First-principles data

We ran r²SCAN+U on Cs2NaPuF6 (Fm-3m) and found that its sizes of spin moments (with spin-orbit coupling, Pu) is 4.21 μB and its net spin moment (with spin-orbit coupling) is 4.86 μB per formula unit.

We ran DFT (r2SCAN) on SnGa2Sr8 (C2/m) and found that its plasma frequency is 1.45 eV, its rms Fermi velocity is 2.83 ×10⁵ m/s, its resistivity times mean free path is 71.5 ×10⁻¹⁶ Ω m², its lowest plasma frequency is 1.28 eV, its highest plasma frequency is 1.71 eV and its resistivity times mean free path along best axis is 55.7 ×10⁻¹⁶ Ω m².

We ran DFT (r2SCAN) on PbNaKF6 (P-31c) and found that its electron mass (in the ab plane) is 1.2 m_e and its electron mass (along c) is 1.4 m_e.

We ran DFT (r2SCAN) on TiYAs (P4/nmm) and found that its net moment is 0.20 μB/atom.

When AgTi2 (I4/mmm) (+2% uniaxial strain along [100], other dimensions held) is calculated with MACE-MPA-0 (machine-learned potential), the energy relative to the unstrained cell is 4.301 meV/atom and the uniaxial stress, positive in tension is 3.879 GPa.

When Mn2CoS4 (C2/m) is calculated with r²SCAN + spin-orbit coupling, the magnetic anisotropy constant is 0.45 MJ/m³, the magnetic anisotropy energy is 0.11 meV per magnetic atom, the magnetic anisotropy field is 2.2 T, the magnetic hardness parameter is 1.48, the bound on the energy product is 51 kJ/m³ and the spin magnetisation is 0.51 T.

When Li2MnCO7P (P21/m) is calculated with r²SCAN+U, the hole mass (along b) is 3.4 m_e, the hole mass (normal to the bc plane) is 12 m_e and the hole mass (along c) is 25 m_e.

We ran r²SCAN+rVV10 on Ba3Sr2CaS6 (C2/m) and found that its elastic constant (C44) is 40.2 GPa, its elastic constant (C55) is 40.3 GPa, its elastic constant (C66) is 30.3 GPa, its elastic constant (C15) is -11.9 GPa, its elastic constant (C25) is 11.9 GPa and its elastic constant (C35) is 0.0 GPa.

When glassy Si0.44B0.4Al0.16O1.106N0.409 is calculated with r²SCAN+rVV10 (remark: a learned potential made the glass), the density is 2.349 g/cm³, the Young's modulus is 82.615 GPa, the mean coordination of the cations is 3.582, the mean bond length is 1.596 Å and the formation energy is -2.261 eV/atom.

When Cu vacancy in La3Cu3Bi4 (I-43d) (in the growth that favours it most) is calculated with r²SCAN+rVV10 with HSE06 band edges, the formation energy with Fermi level in mid gap is 0.06 eV.

When CsTiVBr6 (C2) is calculated with r²SCAN+U+rVV10, the nearest neighbours (Ti–Br) is 2.59 Å, the nearest neighbours (V–Br) is 2.63 Å and the nearest neighbours (Cs–Br) is 3.55 Å.

We ran r²SCAN+U on Cu3NiO6H6Cl2 (R-3m) and found that its energy above hull is 0.0 meV/atom and its density is 3.75 g/cm³.

We ran DFT (r2SCAN) on GaNi6Ge (P4/mmm) and found that its quadrupole coupling size (Ge) is 0.487 MHz and its highest NQR line (Ge) is 0.081 MHz.

When NaTlRhMo2O3(PO4)3 (P21/m) is calculated with r²SCAN+U, the lead of parallel spins over the best other order is -69.4 meV per magnetic atom.

When WLaO4Cl (Pnma) is calculated with r²SCAN shifted to the HSE06 gap, the refractive index at long wavelengths is 2.03, the electronic permittivity is 4.14, the refractive index at 589 nm is 2.08, the birefringence at long wavelengths is 0.041, the birefringence at 589 nm is 0.044 and the Abbe number is 33.

When non-crystalline Ni60Nb31Mo9 is calculated with DFT (r2SCAN) (remark: a learned potential made the glass), the density is 9.042 g/cm³, the mean coordination is 12.137, the mean bond length is 2.660 Å and the formation energy is -0.058 eV/atom.

We ran DFT (r2SCAN) on Al3Fe2La3 (C2/m) and found that its net moment is 0.46 μB/atom.

When Sn4GaMg4 (I4/mmm) is calculated with DFT (r2SCAN), the field gradient Vzz (Mg) is 0.30 ×10²¹ V/m², the field gradient's asymmetry (Mg) is 0.33, the quadrupole coupling size (Mg) is 1.46 MHz, the highest NQR line (Mg) is 0.429 MHz, the field gradient Vzz (Ga) is -1.40 ×10²¹ V/m² and the field gradient's asymmetry (Ga) is 0.00.

When Sr3Ba3Sb4As2 (P-62m) is calculated with r²SCAN+rVV10, the gap slope with pressure is -4.3 meV/GPa, the computed gap slope with log volume is 0.15 eV, the computed least direct gap slope with log volume is 0.50 eV and the hydrostatic bulk modulus is 36.0 GPa.

We ran r²SCAN+rVV10 on Sr4As3 (I-43d) and found that its mean Bader charge (Sr) is 1.38 e and its mean Bader charge (As) is -1.84 e.

When BiY3Se2 (P-3m1) is calculated with DFT (r2SCAN), the volume is 26.3 Å³/atom.

When Ba3CrNb2O9 (P-3m1) is calculated with hybrid DFT (HSE06), the sizes of the largest moments within atomic spheres (Cr) is 2.38 μB and the sizes of the largest moments within atomic spheres (Nb) is 0.21 μB.

When Ga2Au3 (Pnma) is calculated with DFT (r2SCAN), the resistivity times mean free path along worst axis is 19.7 ×10⁻¹⁶ Ω m².

We ran DFT (r2SCAN) on AuPt8Fe2 (C2/m) and found that its field gradient Vzz (Fe) is -1.45 ×10²¹ V/m² and its field gradient's asymmetry (Fe) is 0.57.

When a film of hexagonal cadmium sulfide (0001)A on rhombohedral molybdenum disulfide (0001) is calculated with r²SCAN+rVV10 with HSE06 band edges, the valence offset (film less substrate) is -0.15 eV and the conduction offset (film less substrate) is 0.63 eV.

When La4MnOS6 (P63mc) (at 300 K) is calculated with DFT (r2SCAN), the cubic forces at classical thermal displacements percent of harmonic is 16, the four phonon percent of heat carrying phonons scattering is 23 and the tunnelling percent of conductivity is 52.

We ran DFT (r2SCAN) on L12 Co3Ti and found that its density is 8.08 g/cm³, its cohesive energy is 4.88 eV/atom and its states at Fermi level is 0.85 per eV per atom.

We ran DFT (LDA) on a neutral S-site vacancy (site 5 of 7) in Zn7MgS7Te (P1) (32-atom cell, from the pure elements) (remark: doubtful: it includes the strain energy of another functional's geometry) and found that its defect formation energy is 3.92 eV.

When monoclinic double perovskite CrSr2SbO6 (C2/m) is calculated with r²SCAN+U, the percent change of axes for 1 percent of volume (a) is 0.33, the percent change of axes for 1 percent of volume (b) is 0.35 and the percent change of axes for 1 percent of volume (c) is 0.30.

When Cu2BaO3 (Cmmm) is calculated with DFT (r2SCAN), the rms displacement along one axis at 0 K (Ba) is 0.037 Å, the rms displacement along one axis at 0 K (Cu) is 0.041 Å and the rms displacement along one axis at 0 K (O) is 0.062 Å.

When In3Pt2NiMg3 (P-62m) is calculated with DFT (r2SCAN), the absorption of a small sphere in water (400 to 700 nm) is 19 μm²/μm³ and the absorption of a small sphere in water (700 to 1350 nm) is 3.4 μm²/μm³.

We ran DFT (r2SCAN) on Rb2Hf(PO4)2 (P-3) and found that its energy above hull is 0.0 meV/atom, its cohesive energy is 5.71 eV/atom, its density is 4.03 g/cm³ and its formation energy with spin-orbit coupling is -2.835 eV/atom.